Task: estimate the DFT (r2SCAN) result for cubic TiCo₄Ga (space group F4̄3m, No. 216) (remark: doubtful).
Answer: V/N 12.3 Å^3/atom

Task: estimate the r²SCAN+rVV10 result for tetragonal CsNa₆Au₂ (space group P4/mmm, No. 123).
Answer: G-modulus 7 GPa and elastic modulus (E) 17 GPa

Task: estimate the r²SCAN+SOC result for electrons in chalcopyrite silver aluminum ditelluride.
Answer: maximum power factor per unit relaxation time (PF/τ) at 300 K 4.1 ×10¹⁰ W/(m K² s), maximum power factor per unit relaxation time (PF/τ) at 600 K 24 ×10¹⁰ W/(m K² s) and maximum power factor per unit relaxation time (PF/τ) at 900 K 52 ×10¹⁰ W/(m K² s)

Task: estimate the DFT (r2SCAN) result for Ca3Ag6Sn5 (space group Immm).
Answer: reflectance at a wavelength of 450 nm 53 %, reflectance at a wavelength of 550 nm 58 %, reflectance at a wavelength of 633 nm 55 % and reflectance at a wavelength of 650 nm 55 %

Task: estimate the DFT (r2SCAN) result for ScTa5C5 (space group C2/m).
Answer: resistivity–mean free path product along the worst axis 24.1 ×10⁻¹⁶ Ω m²

Task: estimate the DFT (r2SCAN) result for trigonal Ba₃Au₄Zn₂In₂ (space group P3̄m1, No. 164).
Answer: V/N 28.5 Å^3/atom

Task: estimate the hybrid DFT (HSE06) result for cubic LiVOsPb (space group F4̄3m, No. 216).
Answer: calculated Eg 0.74 eV

Q: What does DFT (r2SCAN) give for Y5O4F7 (space group Aea2)?
A: The electron DOS effective mass is 1.6 m0, the CB effective density of states at 300 K is 5e+19 cm⁻³, the energy distance from the lowest conduction band to the next is 0.00 eV, the effective mass of a hole (m*h) is 2.2 m0, the mh* (DOS) is 4.4 m0 and the valence-band effective DOS at 300 K is 2.3e+20 cm⁻³.

Q: What does hybrid DFT (HSE06) give for interstitial H in monoclinic tantalum oxide nitride (TaON) (space group C2/m, No. 12)?
A: The charge-state transition level (-/+) referenced to the VBM is 3.19 eV and the charge-state transition level (-/+) under the CBM is 0.18 eV.

Q: What does DFT (r2SCAN) give for monoclinic Sr₂CuRuO₆ (space group Cm, No. 8)?
A: The effective mass of electrons is 3.70 m0.

Task: estimate the MACE-MPA-0 (machine-learned potential) result for orthorhombic YCoSn₂ (space group Cmcm, No. 63).
Answer: min. optical phonon freq. at Γ (imag. as negative) 62.46 1/cm

Task: estimate the r²SCAN+rVV10 with HSE06 band edges result for Te-site N in trigonal Na₁₄Mg₂Te₉ (space group P3̄, No. 147) (6g position, fractional coordinates 0.05, 0.69, 0.66, growth environment where the defect forms most readily).
Answer: defect formation energy ΔHD,q (q = +3, EF = EV) 3.56 eV, defect formation energy ΔHD,q (q = +2, EF = EV) 3.04 eV, defect formation energy ΔHD,q (q = +1, EF = EV) 3.59 eV, defect formation energy ΔHD,q (q = 0, EF = EV) 4.32 eV and defect formation energy ΔHD,q (q = -1, EF = EV) 5.88 eV

Q: What does DFT (r2SCAN) give for hexagonal CaPdPt₃B (space group P6/mmm, No. 191)?
A: The imaginary dielectric function ε2 (interband only) at 3 eV is 12 and the imaginary dielectric function ε2 (interband only) at 5 eV is 4.3.

Task: estimate the r²SCAN+rVV10 result for SrLaAuTe3 (space group Pnma).
Answer: avg. Bader vol. (Sr) 20.2 Å^3, avg. Bader vol. (La) 22.9 Å^3, avg. Bader vol. (Au) 27.3 Å^3 and avg. Bader vol. (Te) 39.2 Å^3

Q: What does r²SCAN+rVV10 give for orthorhombic VMnSn₂Sb₂ (space group F222, No. 22)?
A: The G-modulus is 48 GPa and the elastic modulus (E) is 118 GPa.

Task: estimate the DFT (r2SCAN) result for orthorhombic LuRhGe (space group Pnma, No. 62).
Answer: formation enthalpy -1.04 eV per atom